DFT results

Q: What does r²SCAN+rVV10 give for Ba3Zn2As2P2 (C2/m)?
A: The abs(CQ) for As is 205 MHz, the highest As NQR frequency is 109 MHz, the zz component of the P electric-field-gradient tensor in its principal axis system is 2.90 ×10²¹ V/m² and the EFG asymmetry (P) is 0.31.

Task: estimate the r²SCAN result for Ca2Ag3TaO6 (C2/m).
Answer: abs(CQ) for Ta 1143 MHz and highest Ta NQR frequency 245 MHz

Q: What does r²SCAN give for Na2BeGeO4 (P21/c, No. 14)?
A: The abs(CQ) for Ge is 23.1 MHz and the highest Ge NQR frequency is 3.79 MHz.

Task: estimate the r²SCAN+rVV10 result for CuC2O2N2H10Cl2 (P-1, No. 2).
Answer: abs(CQ) for Cu 58.4 MHz, highest Cu NQR frequency 29.4 MHz, zz component of the C electric-field-gradient tensor in its principal axis system 4.56 ×10²¹ V/m², EFG asymmetry (C) 0.08, zz component of the O electric-field-gradient tensor in its principal axis system -24.1 ×10²¹ V/m² and EFG asymmetry (O) 0.93

Task: estimate the r²SCAN result for Pd8In2S (Immm, No. 71).
Answer: abs(CQ) for S 3.22 MHz and highest S NQR frequency 1.74 MHz

Q: What does r²SCAN+rVV10 give for CsAlThTe4 (P21/m, No. 11)?
A: The abs(CQ) for Al is 3.01 MHz, the highest Al NQR frequency is 0.814 MHz, the zz component of the Th electric-field-gradient tensor in its principal axis system is -28.2 ×10²¹ V/m², the EFG asymmetry (Th) is 0.82, the abs(CQ) for Th is 2121 MHz and the highest Th NQR frequency is 578 MHz.

Task: estimate the r²SCAN result for BaCu4F12 (Im-3m, No. 229).
Answer: abs(CQ) for Cu 75.4 MHz, highest Cu NQR frequency 37.7 MHz, zz component of the F electric-field-gradient tensor in its principal axis system 19.8 ×10²¹ V/m² and EFG asymmetry (F) 0.12

Task: estimate the r²SCAN result for SrPd (P63/mmc, No. 194).
Answer: abs(CQ) for Pd 216 MHz and highest Pd NQR frequency 64.8 MHz

Task: estimate the r²SCAN+U result for LiCoF4 (P21/c, No. 14).
Answer: abs(CQ) for Co 151 MHz and highest Co NQR frequency 32.4 MHz

Task: estimate the r²SCAN result for Sc2Co3Ru (R-3m, No. 166).
Answer: abs(CQ) for Co 47.8 MHz, highest Co NQR frequency 10.2 MHz, zz component of the Ru electric-field-gradient tensor in its principal axis system -5.95 ×10²¹ V/m², EFG asymmetry (Ru) 0.00, abs(CQ) for Ru 66.2 MHz and highest Ru NQR frequency 19.8 MHz

Q: What does r²SCAN give for Hf4Ni7Ge6 (Im-3m, No. 229)?
A: The abs(CQ) for Ge is 34.6 MHz and the highest Ge NQR frequency is 5.77 MHz.

Task: estimate the r²SCAN result for SrNb2O6 (strontium metaniobate) (Pbam, No. 55).
Answer: abs(CQ) for Nb 51.4 MHz and highest Nb NQR frequency 8.50 MHz

Q: What does r²SCAN+rVV10 give for ordered Ba0.5Ca0.5Te (P63/mmc, No. 194)?
A: The abs(CQ) for Ca is 0.252 MHz, the highest Ca NQR frequency is 0.054 MHz, the zz component of the Te electric-field-gradient tensor in its principal axis system is -1.39 ×10²¹ V/m² and the EFG asymmetry (Te) is 0.00.

Task: estimate the r²SCAN+U result for CsCuAlF6 (Pnma, No. 62).
Answer: abs(CQ) for Cu 158 MHz, highest Cu NQR frequency 79.3 MHz, zz component of the Al electric-field-gradient tensor in its principal axis system 1.69 ×10²¹ V/m², EFG asymmetry (Al) 0.10, abs(CQ) for Al 6.00 MHz and highest Al NQR frequency 1.79 MHz

Q: What does r²SCAN give for Cd2OBrF (C2/m, No. 12)?
A: The abs(CQ) for Br is 40.8 MHz, the highest Br NQR frequency is 22.2 MHz, the zz component of the F electric-field-gradient tensor in its principal axis system is -4.53 ×10²¹ V/m² and the EFG asymmetry (F) is 0.51.

Task: estimate the r²SCAN result for Y4RuCu2In (R-3m, No. 166).
Answer: abs(CQ) for Cu 3.36 MHz, highest Cu NQR frequency 1.68 MHz, zz component of the In electric-field-gradient tensor in its principal axis system -5.94 ×10²¹ V/m², EFG asymmetry (In) 0.00, abs(CQ) for In 111 MHz and highest In NQR frequency 18.5 MHz

Q: What does r²SCAN give for Hf2TiPd4Sb4 (I-42m, No. 121)?
A: The abs(CQ) for Ti is 5.15 MHz and the highest Ti NQR frequency is 1.10 MHz.

Q: What does r²SCAN give for HfNi2Pt (P4/mmm, No. 123)?
A: The abs(CQ) for Ni is 10.8 MHz and the highest Ni NQR frequency is 6.18 MHz.

Q: What does r²SCAN+rVV10 give for C3H10BF4N (P21/m)?
A: The abs(CQ) for N is 0.986 MHz and the highest N NQR frequency is 0.756 MHz.

Q: What does r²SCAN+U+rVV10 give for CoF2·2H2O (P-1, No. 2)?
A: The abs(CQ) for O is 9.32 MHz, the highest O NQR frequency is 2.64 MHz, the zz component of the F electric-field-gradient tensor in its principal axis system is -3.88 ×10²¹ V/m² and the EFG asymmetry (F) is 0.48.

Task: estimate the r²SCAN+U result for Cu2AlCrO4 (P-3m1, No. 164).
Answer: abs(CQ) for Al 4.28 MHz, highest Al NQR frequency 1.28 MHz, zz component of the Cr electric-field-gradient tensor in its principal axis system 0.93 ×10²¹ V/m², EFG asymmetry (Cr) 0.41, abs(CQ) for Cr 3.38 MHz and highest Cr NQR frequency 1.74 MHz

Q: What does r²SCAN+rVV10 give for Mg3MnSe4 (P-43m, No. 215)?
A: The abs(CQ) for Mn is 0.086 MHz, the highest Mn NQR frequency is 0.026 MHz, the zz component of the Se electric-field-gradient tensor in its principal axis system is 2.18 ×10²¹ V/m² and the EFG asymmetry (Se) is 0.00.

Q: What does r²SCAN give for LaCoSn2 (Pnma, No. 62)?
A: The abs(CQ) for Co is 26.8 MHz and the highest Co NQR frequency is 5.66 MHz.

Q: What does r²SCAN give for SrMg6Zn2 (P4/mmm, No. 123)?
A: The abs(CQ) for Zn is 3.35 MHz and the highest Zn NQR frequency is 1.00 MHz.

Task: estimate the r²SCAN result for CoNi (I41/amd, No. 141).
Answer: abs(CQ) for Ni 1.77 MHz and highest Ni NQR frequency 0.884 MHz

Q: What does r²SCAN give for Ba2SrZn2 (P4/mbm, No. 127)?
A: The abs(CQ) for Zn is 9.23 MHz and the highest Zn NQR frequency is 2.62 MHz.

Task: estimate the r²SCAN result for LiInAs2O7 (C2, No. 5).
Answer: abs(CQ) for In 56.1 MHz, highest In NQR frequency 9.27 MHz, zz component of the As electric-field-gradient tensor in its principal axis system 13.2 ×10²¹ V/m², EFG asymmetry (As) 0.08, abs(CQ) for As 99.4 MHz and highest As NQR frequency 49.7 MHz

Q: What does r²SCAN give for ScAu4In (Cmmm)?
A: The abs(CQ) for In is 64.1 MHz and the highest In NQR frequency is 10.4 MHz.

Q: What does r²SCAN+rVV10 give for AgCN (silver cyanide) (R3m, No. 160)?
A: The abs(CQ) for N is 2.66 MHz and the highest N NQR frequency is 1.99 MHz.

Q: What does r²SCAN give for Ti2GeH (I4/mcm, No. 140)?
A: The abs(CQ) for Ge is 61.3 MHz, the highest Ge NQR frequency is 10.2 MHz, the zz component of the H electric-field-gradient tensor in its principal axis system is 0.30 ×10²¹ V/m², the EFG asymmetry (H) is 0.00, the abs(CQ) for H is 0.021 MHz and the highest H NQR frequency is 0.015 MHz.

Q: What does r²SCAN give for Ba2EuBiO6 (P-1)?
A: The abs(CQ) for Bi is 7.22 MHz and the highest Bi NQR frequency is 1.19 MHz.

Task: estimate the r²SCAN result for CaLa2Cu2O6 (I4/mmm, No. 139).
Answer: abs(CQ) for La 89.0 MHz, highest La NQR frequency 19.1 MHz, zz component of the Cu electric-field-gradient tensor in its principal axis system -4.83 ×10²¹ V/m², EFG asymmetry (Cu) 0.00, abs(CQ) for Cu 25.7 MHz and highest Cu NQR frequency 12.8 MHz